HSE06 hybrid DFT run on monoclinic HfSnS3 (hafnium tin sulfide) (P2_1/m, monoclinic) finished: computed least direct gap = 1.07 eV, computed band gap with spin-orbit coupling = 0.93 eV, computed least direct gap with spin-orbit coupling = 1.07 eV
HSE06 hybrid DFT run on monoclinic CKN5O (P2_1/c, monoclinic) finished: computed least direct gap = 2.41 eV, computed band gap with spin-orbit coupling = 2.41 eV
r2SCAN meta-GGA run on tetragonal CsN6Rb (I422, tetragonal) finished: computed least direct gap = 4.70 eV
HSE06 hybrid DFT run on tetragonal CdLa2O2Se2 (P4_2/nmc, tetragonal) finished: computed least direct gap = 3.03 eV, computed band gap with spin-orbit coupling = 2.89 eV, computed least direct gap with spin-orbit coupling = 2.89 eV [expt.: band gap = 3.3 eV (tetragonal, approximate)]
HSE06 hybrid DFT run on rock-salt sodium hydride finished: computed least direct gap = 5.81 eV, computed band gap with spin-orbit coupling = 4.85 eV
HSE06 hybrid DFT run on monoclinic MgO4Te (P2/c, monoclinic) finished: computed least direct gap = 3.91 eV, density = 5.44 g/cm³, energy above competing phases = -50 meV/atom
HSE06 hybrid DFT run on monoclinic LaMnO6Po (C2/c, monoclinic) finished: computed least direct gap = 2.03 eV, computed band gap with spin-orbit coupling = 2.07 eV
HSE06 hybrid DFT run on NH4KI2 (I41/amd) finished: computed least direct gap = 4.72 eV, computed band gap with spin-orbit coupling = 4.38 eV, computed least direct gap with spin-orbit coupling = 4.38 eV
HSE06 hybrid DFT run on orthorhombic SeO2 (selenious anhydride) (Ama2, orthorhombic) finished: computed least direct gap = 5.57 eV
HSE06 hybrid DFT run on rhombohedral CoCr2TiO6 (cobalt chromium titanium oxide) (R3, rhombohedral) finished: computed least direct gap = 3.67 eV
HSE06 hybrid DFT run on monoclinic RbPb2VCl8 (rubidium lead vanadium chloride) (P2/m, monoclinic) finished: computed least direct gap = 2.86 eV, computed band gap with spin-orbit coupling = 2.86 eV
HSE06 hybrid DFT run on triclinic C2CsMnO6 (P-1, triclinic) finished: computed least direct gap = 3.03 eV
HSE06 hybrid DFT run on orthorhombic CsRb2SrBr5 (cesium rubidium strontium bromide) (Immm, orthorhombic) finished: computed least direct gap = 5.00 eV, computed band gap with spin-orbit coupling = 4.94 eV
HSE06 hybrid DFT run on triclinic La2V2N5 (lanthanum vanadium nitride) (P1, triclinic) finished: computed least direct gap = 1.46 eV
GW (G0W0@r2SCAN) run on orthorhombic ZnC4N6 (Zn(dca)2) (Pnma, orthorhombic) finished: computed least direct gap = 7.81 eV, quasiparticle weight at valence top = 0.80, quasiparticle weight at conduction bottom = 0.85, computed band gap with spin-orbit coupling = 7.69 eV, computed least direct gap with spin-orbit coupling = 7.81 eV
HSE06 hybrid DFT run on triclinic C10H8Cl2Cu2N2 (P-1, triclinic) finished: computed least direct gap = 2.56 eV, computed band gap with spin-orbit coupling = 2.52 eV